RbAgCaCl4 in P2_1/m, monoclinic by r2SCAN+rVV10 -> volume of the conventional unit cell (14 atoms) 386.3 Å³, volume per atom 27.59 Å³
YbTe in F-43m, cubic by PBE -> volume of the conventional unit cell 355.5 Å³, number of atoms in the cell 8, volume per atom 44.44 Å³